Compound & Symmetry & System & Functional & Remark & Result \\
\hline
ZnSeO$_3$ & Pbca & - & LDA & - & calculated band gap 4.11 eV \\
In$_2$MoO$_6$ & P4$_2$/mnm & temperature: 600 K & r2SCAN & - & frequency below which heat is carried (50%) 74 cm-1; frequency below which heat is carried (90%) 195 cm-1 \\
Mg$_{10}$Ag$_3$Au$_3$ & P$\bar{6}$2m & - & r2SCAN & - & permittivity at 633 nm (ε1) -23; permittivity at 633 nm (ε2) 13 \\
NaInO$_2$ & R$\bar{3}$m & - & vdW-DF-cx & - & volume 12.5 Å³/atom \\
Dy$_3$CuGeSe$_7$ & P6$_3$ & selenium vacancy ($\mathrm{V_{Se}}$), Wyck. 6c, x/a = 0.09, y/b = 0.57, z/c = 0.75 & r2SCAN with HSE06 band edges & further charges may be stable & zero phonon line (electron capture at charge +2) 1.23 eV; classical barrier to nonradiative capture (electron capture at charge +2) 0.03 eV \\
MgCu2 on GaAs(001) & - & - & r2SCAN & - & interface energy 0.45 J/m² \\
Ca$_2$YCu$_2$Al$_7$ & R$\bar{3}$m & - & r2SCAN & - & energy of formation -0.41 eV/atom \\
La$_8$NiAg$_2$ & C2/m & - & r2SCAN & - & bulk modulus 36 GPa \\
TlLaI & P$\bar{3}$m1 & - & r2SCAN+rVV10 & - & distance to the next valence band 0.32 eV \\
delafossite LaCuO2 & R-3m & - & r2SCAN & - & energy of formation -2.50 eV/atom \\
Pb5S2I6 & C2/m & - & r2SCAN and r2SCAN+rVV10 & - & static permittivity 23.9 \\
H$_4$SnNCl$_3$ & R3 & P = 1.5 GPa & HSE06+D3 & - & change in volume -10.86 % \\